At the DFT (r2SCAN) level, TaAl5 [P6322] shows an electric field gradient Vzz at Ta of 9.98 ×10²¹ V/m², a Ta-site field-gradient asymmetry parameter of 0.00, a Ta NQCC (absolute value) of 765 MHz and a highest NQR transition frequency for Ta of 164 MHz.
According to r2SCAN+U, MoBa3NaO6 [C2/c] has a magnetic polarization J of 0.065 T.